Simulation summary

monoclinic UPr2Ba3As6 [C2/m, no. 12] by HSE06 hybrid DFT (remark: 4f levels left out) => theoretical band gap 0.96 eV
monoclinic potassium nitrite [P2_1/c, no. 14] by HSE06 hybrid DFT => theoretical band gap 4.49 eV
tetragonal InPtSi [P4/nmm, no. 129], +1.5% [110] uniaxial strain by DFT (PBEsol) => theoretical band gap 0.00 eV
hexagonal GaInLa6 [P-6m2, no. 187], at 1 GPa by DFT (PBEsol) => theoretical band gap 0.00 eV
tetragonal In6PdCa [P4/mmm, no. 123] by r2SCAN meta-GGA => theoretical band gap 0.00 eV
ScGa2CrSe6 [Cm] by r2SCAN+rVV10 => theoretical band gap 1.22 eV
monoclinic TlAcSe2O8 [C2/m, no. 12] by HSE06 hybrid DFT => theoretical band gap 5.33 eV
BaZnOSe [Cmcm] by HSE06 hybrid DFT => theoretical band gap 3.01 eV
monoclinic PtSr2TeO6 [C2/m, no. 12] by HSE06 hybrid DFT => theoretical band gap 3.24 eV
tetragonal Ni3Fe2Mn [P4/mmm, no. 123] by MS1 => theoretical band gap 0.00 eV
cubic MnCoAc2O6 [Fm-3m, no. 225] by r2SCAN+U => theoretical band gap 1.23 eV
wolframite-type magnesium wolframate by DFT (PBEsol) => theoretical band gap 3.31 eV; vs measured: band gap 4.06 eV (wolframite, direct, optical absorption)
hexagonal SrCa2Cl6 [P-62m, no. 189] by Hartree-Fock => theoretical band gap 13.14 eV
cubic sodium tetrathioarsenate [I-43m, no. 217] by HSE06 hybrid DFT => theoretical band gap 2.64 eV
monoclinic PuGdCl6 [C2, no. 5] by HSE06 hybrid DFT => theoretical band gap 3.59 eV
orthorhombic Ag2GeSiS4 [Pmn2_1, no. 31] by HSE06 hybrid DFT => theoretical band gap 2.52 eV